Computed values

KGdTe2 in R-3m, at 300 K; r²SCAN+rVV10; lattice component of thermal conductivity (κ<sub>l</sub>): 3.2 W/(m·K); lattice thermal conductivity without isotope scattering: 3.3 W/(m·K); lattice thermal conductivity at a crystallite size of 100 nm: 2.5 W/(m·K); lattice thermal diffusivity: 2.8 mm²/s; isochoric heat capacity Cv: 1.14 MJ/(m³ K); anharmonic phonon linewidth as a percentage of phonon frequency (weighted by heat capacity): 1.4
beta-HfNBr in R-3m, at 300 K; r²SCAN+rVV10; lattice contribution to the thermal conductivity parallel to a: 20 W/(m·K); lattice thermal conductivity κ<sub>l</sub> in the b direction: 20 W/(m·K); κ<sub>L</sub>,c: 1.6 W/(m·K)
calcium metavanadate in C2/m, #12, temp. 300 K; r²SCAN; lattice component of thermal conductivity (κ<sub>l</sub>): 4.1 W/(m·K); lattice thermal conductivity without isotope scattering: 4.1 W/(m·K); lattice thermal conductivity at a crystallite size of 100 nm: 3.5 W/(m·K); lattice thermal diffusivity: 1.7 mm²/s; isochoric heat capacity Cv: 2.46 MJ/(m³ K); anharmonic phonon linewidth as a percentage of phonon frequency (weighted by heat capacity): 3.7
monoclinic gallium sesquisulfide in Cc, #9, temp. 300 K; r²SCAN; lattice component of thermal conductivity (κ<sub>l</sub>): 8.6 W/(m·K); lattice thermal conductivity without isotope scattering: 8.7 W/(m·K); lattice thermal conductivity at a crystallite size of 100 nm: 4.5 W/(m·K); lattice thermal diffusivity: 5.1 mm²/s; isochoric heat capacity Cv: 1.68 MJ/(m³ K); anharmonic phonon linewidth as a percentage of phonon frequency (weighted by heat capacity): 0.92
BaSeS2 in P-421m, at 300 K; r²SCAN+rVV10; lattice contribution to the thermal conductivity parallel to a: 2.2 W/(m·K); lattice thermal conductivity κ<sub>l</sub> in the b direction: 2.2 W/(m·K); κ<sub>L</sub>,c: 2.1 W/(m·K)
GaLaOS<sub>2</sub> in Pbcm, #57, temp. 300 K; r²SCAN; lattice contribution to the thermal conductivity parallel to a: 2.3 W/(m·K); lattice thermal conductivity κ<sub>l</sub> in the b direction: 2.5 W/(m·K); κ<sub>L</sub>,c: 3.0 W/(m·K)
MnMgGe<sub>2</sub>O<sub>6</sub> in C2/c, #15, temp. 300 K; r²SCAN+U; lattice contribution to the thermal conductivity parallel to a: 6.6 W/(m·K); lattice thermal conductivity κ<sub>l</sub> in the b direction: 5.9 W/(m·K); κ<sub>L</sub>,c: 9.4 W/(m·K)
Sr3Si2P4 in C2/c, at 600 K; r²SCAN+rVV10; lattice contribution to the thermal conductivity parallel to a: 1.8 W/(m·K); lattice thermal conductivity κ<sub>l</sub> in the b direction: 1.7 W/(m·K); κ<sub>L</sub>,c: 1.8 W/(m·K)
Ni2FeNbO6 in R3, at 300 K; r²SCAN+U; lattice contribution to the thermal conductivity parallel to a: 8.6 W/(m·K); lattice thermal conductivity κ<sub>l</sub> in the b direction: 8.6 W/(m·K); κ<sub>L</sub>,c: 8.5 W/(m·K)
WOF<sub>3</sub> in P2<sub>1</sub>2<sub>1</sub>2<sub>1</sub>, #19, temp. 600 K; r²SCAN+U; lattice contribution to the thermal conductivity parallel to a: 1.0 W/(m·K); lattice thermal conductivity κ<sub>l</sub> in the b direction: 1.9 W/(m·K); κ<sub>L</sub>,c: 1.3 W/(m·K)
InZn<sub>2</sub>AgTe<sub>4</sub> in I-42m, #121, temp. 300 K; r²SCAN+rVV10; lattice contribution to the thermal conductivity parallel to a: 3.7 W/(m·K); lattice thermal conductivity κ<sub>l</sub> in the b direction: 3.7 W/(m·K); κ<sub>L</sub>,c: 3.3 W/(m·K)
Ti3O5 in C2/m, at 600 K; r²SCAN+U; lattice component of thermal conductivity (κ<sub>l</sub>): 4.6 W/(m·K); lattice thermal conductivity without isotope scattering: 4.6 W/(m·K); lattice thermal conductivity at a crystallite size of 100 nm: 3.9 W/(m·K); lattice thermal diffusivity: 1.3 mm²/s; isochoric heat capacity Cv: 3.40 MJ/(m³ K); anharmonic phonon linewidth as a percentage of phonon frequency (weighted by heat capacity): 4.7
SrN in C2/m, at 300 K; r²SCAN; lattice thermal conductivity κ<sub>l</sub> in the b direction: 6.2 W/(m·K); κ<sub>L</sub>,c: 4.3 W/(m·K)
gallium monoxide in P4<sub>1</sub>2<sub>1</sub>2, #92, temp. 600 K; r²SCAN; lattice component of thermal conductivity (κ<sub>l</sub>): 4.2 W/(m·K); lattice thermal conductivity without isotope scattering: 4.2 W/(m·K); lattice thermal conductivity at a crystallite size of 100 nm: 2.9 W/(m·K); lattice thermal diffusivity: 1.8 mm²/s; isochoric heat capacity Cv: 2.40 MJ/(m³ K); anharmonic phonon linewidth as a percentage of phonon frequency (weighted by heat capacity): 3.9
Ba2LaSbO6 in C2/m, at 300 K; r²SCAN; lattice component of thermal conductivity (κ<sub>l</sub>): 1.4 W/(m·K); lattice thermal conductivity without isotope scattering: 1.5 W/(m·K); lattice thermal conductivity at a crystallite size of 100 nm: 1.4 W/(m·K); lattice thermal diffusivity: 0.68 mm²/s; isochoric heat capacity Cv: 2.14 MJ/(m³ K); anharmonic phonon linewidth as a percentage of phonon frequency (weighted by heat capacity): 4.9
tetragonal inverse spinel zinc germanate, temp. 300 K; r²SCAN; lattice contribution to the thermal conductivity parallel to a: 11 W/(m·K); lattice thermal conductivity κ<sub>l</sub> in the b direction: 11 W/(m·K); κ<sub>L</sub>,c: 12 W/(m·K)
moganite (SiO2) in C2/c, at 600 K; r²SCAN; lattice contribution to the thermal conductivity parallel to a: 3.9 W/(m·K); lattice thermal conductivity κ<sub>l</sub> in the b direction: 2.2 W/(m·K); κ<sub>L</sub>,c: 3.7 W/(m·K)
BaMg2Sb2 in I4/mmm, at 300 K; r²SCAN+rVV10; lattice contribution to the thermal conductivity parallel to a: 2.8 W/(m·K); lattice thermal conductivity κ<sub>l</sub> in the b direction: 2.8 W/(m·K); κ<sub>L</sub>,c: 1.3 W/(m·K)
MgFeIrO6 in P-31c, at 300 K; r²SCAN+U (remark: metallic, and in good metals electrons carry most of the heat; the lattice part leaves out scattering by electrons, so may be too high); lattice component of thermal conductivity (κ<sub>l</sub>): 5.7 W/(m·K); lattice thermal conductivity without isotope scattering: 5.7 W/(m·K); lattice thermal conductivity at a crystallite size of 100 nm: 3.8 W/(m·K); lattice thermal diffusivity: 1.9 mm²/s; isochoric heat capacity Cv: 3.00 MJ/(m³ K); anharmonic phonon linewidth as a percentage of phonon frequency (weighted by heat capacity): 1.7
zinc diphosphide in Pna2<sub>1</sub>, #33, temp. 600 K; r²SCAN; lattice component of thermal conductivity (κ<sub>l</sub>): 9.3 W/(m·K); lattice thermal conductivity without isotope scattering: 9.5 W/(m·K); lattice thermal conductivity at a crystallite size of 100 nm: 3.8 W/(m·K); lattice thermal diffusivity: 4.6 mm²/s; isochoric heat capacity Cv: 2.02 MJ/(m³ K); anharmonic phonon linewidth as a percentage of phonon frequency (weighted by heat capacity): 1.9
Rb<sub>2</sub>PtI<sub>6</sub>O<sub>18</sub> in R-3, #148, temp. 300 K; r²SCAN; lattice contribution to the thermal conductivity parallel to a: 1.4 W/(m·K); lattice thermal conductivity κ<sub>l</sub> in the b direction: 1.4 W/(m·K); κ<sub>L</sub>,c: 1.3 W/(m·K)
MnTe6O13 in R-3, at 300 K; r²SCAN+U; lattice contribution to the thermal conductivity parallel to a: 1.5 W/(m·K); lattice thermal conductivity κ<sub>l</sub> in the b direction: 1.5 W/(m·K); κ<sub>L</sub>,c: 1.2 W/(m·K)
CeLi<sub>3</sub>Sb<sub>2</sub> in P-3m1, #164, temp. 600 K; r²SCAN; lattice component of thermal conductivity (κ<sub>l</sub>): 2.1 W/(m·K); lattice thermal conductivity without isotope scattering: 2.1 W/(m·K); lattice thermal conductivity at a crystallite size of 100 nm: 1.7 W/(m·K); lattice thermal diffusivity: 1.2 mm²/s; isochoric heat capacity Cv: 1.77 MJ/(m³ K); anharmonic phonon linewidth as a percentage of phonon frequency (weighted by heat capacity): 6.7
Rh<sub>2</sub>Te<sub>2</sub>IBr in Cm, #8, temp. 300 K; r²SCAN+rVV10; lattice component of thermal conductivity (κ<sub>l</sub>): 6.5 W/(m·K); lattice thermal conductivity without isotope scattering: 6.6 W/(m·K); lattice thermal conductivity at a crystallite size of 100 nm: 4.3 W/(m·K); lattice thermal diffusivity: 4.4 mm²/s; isochoric heat capacity Cv: 1.50 MJ/(m³ K); anharmonic phonon linewidth as a percentage of phonon frequency (weighted by heat capacity): 1.1
SrGa2Se4 in Cccm, at 300 K; r²SCAN+rVV10; lattice contribution to the thermal conductivity parallel to a: 4.2 W/(m·K); lattice thermal conductivity κ<sub>l</sub> in the b direction: 2.0 W/(m·K); κ<sub>L</sub>,c: 1.9 W/(m·K)
SnSc<sub>3</sub>K<sub>3</sub>S<sub>8</sub> in R-3m, #166, temp. 600 K; r²SCAN; lattice contribution to the thermal conductivity parallel to a: 1.7 W/(m·K); lattice thermal conductivity κ<sub>l</sub> in the b direction: 1.7 W/(m·K); κ<sub>L</sub>,c: 0.90 W/(m·K)
GaInZnTeSe<sub>3</sub> in P1, #1, temp. 600 K; r²SCAN+rVV10; lattice contribution to the thermal conductivity parallel to a: 2.3 W/(m·K); lattice thermal conductivity κ<sub>l</sub> in the b direction: 2.4 W/(m·K); κ<sub>L</sub>,c: 3.0 W/(m·K)
h-boron nitride in P6<sub>3</sub>/mmc, #194, temp. 600 K; r²SCAN+rVV10; lattice component of thermal conductivity (κ<sub>l</sub>): 120 W/(m·K); lattice thermal conductivity without isotope scattering: 140 W/(m·K); lattice thermal conductivity at a crystallite size of 100 nm: 89 W/(m·K); lattice thermal diffusivity: 37 mm²/s; isochoric heat capacity Cv: 3.30 MJ/(m³ K); anharmonic phonon linewidth as a percentage of phonon frequency (weighted by heat capacity): 0.93
Sr<sub>3</sub>BCNCl<sub>2</sub> in Pnma, #62, temp. 600 K; r²SCAN; lattice component of thermal conductivity (κ<sub>l</sub>): 0.91 W/(m·K); lattice thermal conductivity without isotope scattering: 0.92 W/(m·K); lattice thermal conductivity at a crystallite size of 100 nm: 0.88 W/(m·K); lattice thermal diffusivity: 0.51 mm²/s; isochoric heat capacity Cv: 1.77 MJ/(m³ K); anharmonic phonon linewidth as a percentage of phonon frequency (weighted by heat capacity): 7.4
AlGa<sub>2</sub>Ag<sub>3</sub>Se<sub>6</sub> in I-4, #82, temp. 300 K; r²SCAN; lattice component of thermal conductivity (κ<sub>l</sub>): 0.72 W/(m·K); lattice thermal conductivity without isotope scattering: 0.72 W/(m·K); lattice thermal conductivity at a crystallite size of 100 nm: 0.59 W/(m·K); lattice thermal diffusivity: 0.45 mm²/s; isochoric heat capacity Cv: 1.58 MJ/(m³ K); anharmonic phonon linewidth as a percentage of phonon frequency (weighted by heat capacity): 4.9
GaCd<sub>2</sub>AgSe<sub>2</sub>S<sub>2</sub> in Cm, #8, temp. 300 K; r²SCAN+rVV10; lattice component of thermal conductivity (κ<sub>l</sub>): 0.97 W/(m·K); lattice thermal conductivity without isotope scattering: 0.98 W/(m·K); lattice thermal conductivity at a crystallite size of 100 nm: 0.77 W/(m·K); lattice thermal diffusivity: 0.62 mm²/s; isochoric heat capacity Cv: 1.58 MJ/(m³ K); anharmonic phonon linewidth as a percentage of phonon frequency (weighted by heat capacity): 4.2
ZnCdSi<sub>2</sub>As<sub>4</sub> in I-4, #82, temp. 300 K; r²SCAN; lattice component of thermal conductivity (κ<sub>l</sub>): 11 W/(m·K); lattice thermal conductivity without isotope scattering: 11 W/(m·K); lattice thermal conductivity at a crystallite size of 100 nm: 4.3 W/(m·K); lattice thermal diffusivity: 6.7 mm²/s; isochoric heat capacity Cv: 1.65 MJ/(m³ K); anharmonic phonon linewidth as a percentage of phonon frequency (weighted by heat capacity): 0.68